Calculated properties

According to r2SCAN + SOC, CaO₆Sr₂W (Pmmn) has a SOC-induced valence-band spin splitting of 0.00 meV, a linear-in-k valence-band spin-splitting parameter of 0.00 eV Å, a conduction-electron spin splitting of 0.00 meV and a CB spin-splitting coefficient α of 0.00 eV Å.

At the r2SCAN + SOC level, C₁₂H₁₁ClO (Cc) shows a SOC-induced valence-band spin splitting of 0.00 meV and a conduction-electron spin splitting of 0.00 meV.

At the r2SCAN + SOC level, Ga₁₂O₁₉Sr (P6₃mc) shows a SOC-induced valence-band spin splitting of 0.00 meV and a conduction-electron spin splitting of 0.00 meV.

At the r2SCAN + SOC level, La2MgS4 (Pnma) shows a SOC-induced valence-band spin splitting of 0.00 meV, a linear-in-k valence-band spin-splitting parameter of 0.00 eV Å, a conduction-electron spin splitting of 0.00 meV and a CB spin-splitting coefficient α of 0.00 eV Å.